r2SCAN meta-GGA predicts that NbNi15Sb4 (No. 123) has a magnetic moment of 0.11 μB per atom.
r2SCAN meta-GGA predicts that Sr8Ga2Sn (No. 12) has a magnetic moment of 0.18 μB per atom.